Ca2Pd3Zn (space group #166) / PBEsol / ρ(300 K): 9.5 μΩ cm
Ag2PdCl5 (space group Cmcm) / r2SCAN+rVV10 / VLT (10 nm film): 65 % / hyperbolic spectral bandwidth Δ(ħω): 1.71 eV / mean ε2 over 800–2500 nm (interband only, no Drude term): 2.9
C24H15NF6O8S8 (space group #2) / HISS+SOC / theoretical band gap: 0.73 eV
BaLaBS4 (space group C2/m) / DD-RSH-CAM+SOC / theoretical minimum direct band gap: 3.526 eV
In3GaO6 (space group R-3), interstitial O / r2SCAN with HSE06 band edges / photoluminescence linewidth at room temperature for recombination of a conduction-band electron with the defect in charge state +1: 0.69 eV
Cu2Ti4O9 (space group #12) / r2SCAN+U / volume: 13.5 Å³ per atom
Be2Si2AsP3 (space group C2) / r2SCAN (remark: signs depend on the cell's orientation) / r32: -0.54 pm/V / r22: -0.06 pm/V
MoSi (space group #129) / r2SCAN+DMFT at 600 K with a fixed double counting / proportion of states on the magnetic ions at the poorer edge of the DMFT band gap, defined as 0 if the gap is absent or set by a broad band: 0.00 %
RbPbO2 (space group #2) / r2SCAN / rubidium 4p occupation number per atom: 5.9 / band center ε_4p − E_VBM of occupied Rb states: -9.75 eV / lead 6s occupation number per atom: 1.3 / band center ε_6s − E_VBM of occupied Pb states: -6.27 eV / lead 6p occupation number per atom: 1.1 / band center ε_6p − E_VBM of occupied Pb states: -2.34 eV
VBO4 (space group I-4) / r2SCAN / K/G: 0.82 / longitudinal sound velocity: 4.61 km s⁻¹ / transverse acoustic velocity: 3.14 km s⁻¹ / average acoustic velocity: 3.42 km s⁻¹ / Debye temperature T_D: 423 K / κ_min: 1.0 W/(m·K)
CaRhSn2 (space group #63) / r2SCAN / electric field gradient V_zz at Sn: 14.3 ×10²¹ V/m² / EFG asymmetry parameter η at the Sn site: 0.31
AlGeF5 (space group Immm) / r2SCAN shifted to the HSE06 gap / photon energy at which the direct absorption coefficient reaches 1 μm⁻¹: 6.01 eV / theoretical excess of the optical onset over the energy gap: 0.81 eV / photon energy at which the direct absorption coefficient reaches 10 μm⁻¹: 6.13 eV / direct optical absorption coefficient α at λ = 589 nm: 0.00 per μm / ideal solar cell efficiency for a 0.5 μm thick absorber with direct absorption only: 0.0 %